wurtz-stannite CdLi2SiS4 by r2SCAN → unit cell volume (Z = 2) 330.6 Å³
Sn2Ca2SrBa (Pmn21, #31) by PET-MAD-S 1.6 (machine-learned potential) → unit cell volume (12 atoms) 438.2 Å³